Computed values

We ran DFT (r2SCAN) on tetragonal Ga4NbTi2 (space group I4/mmm) and found that its Ti 3d electron count per atom (filled states) is 3.0, its centre of gravity of the occupied Ti 3d states with respect to the Fermi energy is -1.64 eV, its Nb 4d electron count per atom (filled states) is 4.3, its centre of gravity of the occupied Nb 4d states with respect to the Fermi energy is -1.69 eV, its Ga 4s electron count per atom (filled states) is 1.0 and its centre of gravity of the occupied Ga 4s states with respect to the Fermi energy is -7.08 eV.
When triclinic CaCm(PO4)2 (space group P-1) is calculated with DFT (r2SCAN), the O 2p electron count per atom (filled states) is 5.0 and the centre of gravity of the occupied O 2p states with respect to the Fermi energy is -2.73 eV.
We ran DFT (r2SCAN) on monoclinic RuMgLaSrO6 (space group Pc) and found that its O 2p electron count per atom (filled states) is 5.0 and its normalized first moment of the occupied O 2p projected density of states about the VBM is -2.62 eV.
We ran r2SCAN+rVV10 on triclinic C32H30N6O6V2 (space group P-1) and found that its N 2p electron count per atom (filled states) is 3.4, its normalized first moment of the occupied N 2p projected density of states about the VBM is -5.27 eV, its H 1s electron count per atom (filled states) is 0.7, its normalized first moment of the occupied H 1s projected density of states about the VBM is -6.43 eV, its V 3d electron count per atom (filled states) is 3.0 and its normalized first moment of the occupied V 3d projected density of states about the VBM is -3.51 eV.
When Ag2HgSnI6 (space group P1) is calculated with r2SCAN+rVV10, the Sn 5p electron count per atom (filled states) is 1.7, the I 5p electron count per atom (filled states) is 5.4 and the normalized first moment of the occupied I 5p projected density of states about the VBM is -2.16 eV.
When tetragonal CeLiSbO (space group P4/nmm) is calculated with DFT (r2SCAN), the Sb 5p electron count per atom (filled states) is 4.0, the centre of gravity of the occupied Sb 5p states with respect to the Fermi energy is -1.75 eV, the O 2p electron count per atom (filled states) is 4.6 and the centre of gravity of the occupied O 2p states with respect to the Fermi energy is -4.72 eV.
When monoclinic MnCr3As4 (space group P2/m) is calculated with DFT (r2SCAN), the Cr 3d electron count per atom (filled states) is 4.9, the centre of gravity of the occupied Cr 3d states with respect to the Fermi energy is -2.21 eV, the Mn 3d electron count per atom (filled states) is 5.5, the centre of gravity of the occupied Mn 3d states with respect to the Fermi energy is -3.48 eV, the As 4s electron count per atom (filled states) is 1.7 and the centre of gravity of the occupied As 4s states with respect to the Fermi energy is -11.31 eV.
We ran r2SCAN+rVV10 on Hg2GePo4 (space group I-4) and found that its Hg 5d electron count per atom (filled states) is 10, its centre of gravity of the occupied Hg 5d states with respect to the Fermi energy is -7.13 eV, its Ge 4s electron count per atom (filled states) is 1.5, its centre of gravity of the occupied Ge 4s states with respect to the Fermi energy is -8.99 eV, its Ge 4p electron count per atom (filled states) is 2.5 and its centre of gravity of the occupied Ge 4p states with respect to the Fermi energy is -4.06 eV.
We ran r2SCAN+U on orthorhombic PaCrO4 (space group Pbcn) and found that its Cr 3d electron count per atom (filled states) is 4.1, its normalized first moment of the occupied Cr 3d projected density of states about the VBM is -2.03 eV, its Pa 6d electron count per atom (filled states) is 1.5, its normalized first moment of the occupied Pa 6d projected density of states about the VBM is -4.13 eV, its Pa 5f electron count per atom (filled states) is 1.5 and its normalized first moment of the occupied Pa 5f projected density of states about the VBM is -2.68 eV.
When monoclinic Tl5LaPo4 (space group C2/m) is calculated with r2SCAN+rVV10, the Tl 6p electron count per atom (filled states) is 1.2, the normalized first moment of the occupied Tl 6p projected density of states about the VBM is -3.12 eV, the Po 6p electron count per atom (filled states) is 4.3 and the normalized first moment of the occupied Po 6p projected density of states about the VBM is -1.82 eV.
When monoclinic Cs5S2F (space group C2/c) is calculated with r2SCAN+rVV10, the Cs 5p electron count per atom (filled states) is 5.9, the normalized first moment of the occupied Cs 5p projected density of states about the VBM is -8.38 eV, the S 3p electron count per atom (filled states) is 5.4, the normalized first moment of the occupied S 3p projected density of states about the VBM is -0.31 eV, the F 2p electron count per atom (filled states) is 5.9 and the normalized first moment of the occupied F 2p projected density of states about the VBM is -3.54 eV.
We ran DFT (r2SCAN) on orthorhombic InCuRhCa2 (space group Imm2) and found that its Rh 4d electron count per atom (filled states) is 8.8, its centre of gravity of the occupied Rh 4d states with respect to the Fermi energy is -1.97 eV, its Cu 3d electron count per atom (filled states) is 9.8, its centre of gravity of the occupied Cu 3d states with respect to the Fermi energy is -3.12 eV, its In 5s electron count per atom (filled states) is 1.5 and its centre of gravity of the occupied In 5s states with respect to the Fermi energy is -5.84 eV.
We ran r2SCAN+rVV10 on monoclinic VScTe2O8 (space group P2_1/c) and found that its Te 5p electron count per atom (filled states) is 1.8, its normalized first moment of the occupied Te 5p projected density of states about the VBM is -4.18 eV, its O 2p electron count per atom (filled states) is 4.9 and its normalized first moment of the occupied O 2p projected density of states about the VBM is -2.45 eV.
We ran DFT (r2SCAN) on tetragonal Hf2YbH7 (space group I4mm) and found that its Yb 5d electron count per atom (filled states) is 1.9, its centre of gravity of the occupied Yb 5d states with respect to the Fermi energy is -5.79 eV, its Yb 4f electron count per atom (filled states) is 13.8, its centre of gravity of the occupied Yb 4f states with respect to the Fermi energy is -0.47 eV, its Hf 5d electron count per atom (filled states) is 3.1 and its centre of gravity of the occupied Hf 5d states with respect to the Fermi energy is -4.06 eV.
We ran DFT (r2SCAN) on tetragonal ZnMn5V4 (space group P4/mmm) and found that its V 3d electron count per atom (filled states) is 3.9, its centre of gravity of the occupied V 3d states with respect to the Fermi energy is -1.79 eV, its Mn 3d electron count per atom (filled states) is 5.8, its centre of gravity of the occupied Mn 3d states with respect to the Fermi energy is -2.58 eV, its Zn 3d electron count per atom (filled states) is 9.9 and its centre of gravity of the occupied Zn 3d states with respect to the Fermi energy is -7.58 eV.
We ran DFT (r2SCAN) on SmNi2Sb2 (space group P4/nmm) and found that its Sm 5d electron count per atom (filled states) is 2.3, its centre of gravity of the occupied Sm 5d states with respect to the Fermi energy is -2.71 eV, its Ni 3d electron count per atom (filled states) is 9.0, its centre of gravity of the occupied Ni 3d states with respect to the Fermi energy is -2.03 eV, its Sb 5s electron count per atom (filled states) is 1.6 and its centre of gravity of the occupied Sb 5s states with respect to the Fermi energy is -10.25 eV.